Calculated properties

delafossite AgScO2 (R-3m, No. 166), interstitial hydrogen (H_i) by DD-RSH-CAM -> (+1/-1) CTL above the VBM 3.20 eV, (+1/-1) CTL below the CBM 1.04 eV
K3La(AsO4)2 (P21) by r2SCAN meta-GGA -> G 24.8 GPa, elastic modulus (E) 63.7 GPa, negative ratio of transverse to axial strain 0.29, volumetric mass density 3.98 g/cm^3, bulk modulus of elasticity 48.2 GPa, elastic anisotropy (universal index) 0.35
Bi1 La1 Sb2 (P4/mmm, No. 123) by r2SCAN+rVV10 -> minimum bismuth–antimony bond distance d_min 3.39 Å, minimum lanthanum–antimony bond distance d_min 3.39 Å
RbScGeBr2Cl4 (C2) by DFT (PBEsol) -> bulk modulus K 15 GPa
Al2 Co3 Ga1 Zn1 (C2/m, No. 12) by PET-OMat-S (machine-learned potential) -> volume per atom 13.1 Å3/atom
D022 niobium trialuminide (I4/mmm, No. 139), applied [100]–[001] shear of +1.5% by HISS -> computed bandgap energy 0.00 eV [expt.: unstrained NbAl3 (phase not stated): band gap 0 eV (metallic, no gap)]
Ga1 Ir1 Mn1 Ti1 (I-4m2, No. 119) by r2SCAN meta-GGA -> average spin moment per Mn atom including induced moments 4.08 μB
RhCo2Sn (P4/mmm) by DFT (PBEsol) -> computed bandgap energy 0.00 eV